1. SnAlW₃Nb₃ (space group R3): r2SCAN+rVV10 unit cell volume (hexagonal axes, 24 atoms) 405.8 Å³
2. Bi2WO6 (space group Aea2): r2SCAN unit cell volume 502.2 Å³, number of formula units Z 4, volume per atom 13.95 Å³
3. MgO: SevenNet-0 (machine-learned potential) unit cell volume (8 atoms) 77.02 Å³
4. LaGeF (space group Cmcm): r2SCAN unit cell volume (12 atoms) 238.2 Å³
5. ZrSeTe (space group P3m1): optB88-vdW unit cell volume (3 atoms) 86.81 Å³
6. SrTiP₂O₈ (space group C2/c): r2SCAN unit cell volume (48 atoms) 623.5 Å³
7. Al₂Pd (space group Fm-3m): r2SCAN unit cell volume (Z = 4) 205.7 Å³
8. AgTlTe₂ (space group I-4m2): r2SCAN+rVV10 unit cell volume 232.5 Å³, number of formula units Z 2
9. In₃YN₄ (space group Pmmm): PET-OMat-S (machine-learned potential) unit cell volume 108.0 Å³, number of atoms in the cell 8
10. Ga₃NiSc₃Ge₂ (space group P-62m): PBEsol unit cell volume (Z = 1) 147.7 Å³
11. Au₂Na₄CS (space group Amm2): PET-OMAD-S (machine-learned potential) unit cell volume (Z = 2) 308.7 Å³
12. Ag₂Au₃ (space group C2/m): r2SCAN unit cell volume 174.2 Å³, number of atoms in the cell 10, volume per atom 17.42 Å³
13. double perovskite CdSr₂TeO₆: r2SCAN unit cell volume (20 atoms) 274.8 Å³
14. Cd(OH)Cl·4H2O (space group P1): r2SCAN+rVV10 unit cell volume (Z = 1) 155.5 Å³
15. Al₂CdZn₂Se₆ (space group P1): SevenNet-0 (machine-learned potential) unit cell volume (Z = 1) 285.2 Å³
16. Sn₂W (space group P6₂22): PBEsol unit cell volume 172.7 Å³, number of formula units Z 3, volume per atom 19.18 Å³
17. Y2CoTi2N5 (space group C2/m): r2SCAN unit cell volume 674.4 Å³, number of formula units Z 6
18. cubic ZrN: PBE unit cell volume (8 atoms) 97.52 Å³
19. ZrCo6Ge6 (space group P6/mmm): WC unit cell volume 167.5 Å³, number of atoms in the cell 13
20. SnZn₂Hg (space group F-43m): PBE unit cell volume 328.8 Å³, number of formula units Z 4
21. Ge₂Se₃S (space group P2): r2SCAN unit cell volume 478.3 Å³, number of formula units Z 3
22. Zr₃HfBe₈ (space group Fmmm): r2SCAN unit cell volume (48 atoms) 647.9 Å³, volume per atom 13.50 Å³
23. RuIrAgCu (space group P3m1): optB88-vdW unit cell volume (4 atoms) 58.53 Å³
24. SnPt₅Th (space group R-3): PBEsol unit cell volume (hexagonal axes) 765.7 Å³, number of formula units Z 6
25. Cs5H3F2 (space group C2/m): rev-vdW-DF2 unit cell volume (20 atoms) 600.3 Å³
26. SbTiO3 (space group R3m): PBEsol unit cell volume (hexagonal axes, 15 atoms) 193.4 Å³
27. Mg₃N₂ (space group P6₃/mmc): PBEsol unit cell volume (Z = 2) 125.8 Å³
28. Ge₇C (space group Pm): r2SCAN unit cell volume 158.6 Å³, number of atoms in the cell 8, volume per atom 19.82 Å³
29. BeTe (space group F-43m): OFR2 unit cell volume (Z = 4) 178.9 Å³
30. TiCrGeC (space group P-3m1): r2SCAN unit cell volume 101.6 Å³, number of formula units Z 2
31. FeMnHoSiC (space group C2/m): r2SCAN unit cell volume (20 atoms) 272.4 Å³, volume per atom 13.62 Å³
32. Y₄C₂PH (space group Cmcm): r2SCAN unit cell volume 565.8 Å³, number of formula units Z 4, volume per atom 17.68 Å³